First-principles data

At the DFT (r2SCAN) level, intermetallic RhZnAl2 in P4/mmm shows a calculated energy gap of 0.00 eV.